With r2SCAN+SOC, we obtain for electrons in Sc6WO12 (R-3) (remark: The electrons are so heavy that they may hop rather than move in bands, which the calculation assumes) a thermoelectric power at 600 K and a carrier density of 1e+18 cm⁻³ of -790 uV/K, a thermoelectric power at 600 K and a carrier density of 1e+19 cm⁻³ of -591 uV/K, a thermoelectric power at 600 K and a carrier density of 1e+20 cm⁻³ of -392 uV/K and a thermoelectric power at 600 K and a carrier density of 1e+21 cm⁻³ of -190 uV/K.
Calculations on electrons in D022 TaAl3 (I4/mmm) with HSE06+SOC yield a thermoelectric power at 600 K and a carrier density of 1e+18 cm⁻³ of -6 uV/K, a thermoelectric power at 600 K and a carrier density of 1e+19 cm⁻³ of -7 uV/K, a thermoelectric power at 600 K and a carrier density of 1e+20 cm⁻³ of -11 uV/K and a thermoelectric power at 600 K and a carrier density of 1e+21 cm⁻³ of -21 uV/K.